tetragonal LiAg₂PS₄ [I4̄2m]
functional: r²SCAN
net magnetization: 0.00 μB/atom

orthorhombic CdSO₄ [Cmcm]
functional: r²SCAN
net magnetization: 0.00 μB/atom

tetragonal CrZrF₆ [I4/mmm]
functional: r²SCAN+U
net magnetization: 0.00 μB/atom

tetragonal PdSbO₄ [I4₁md]
functional: r²SCAN
net magnetization: 0.17 μB/atom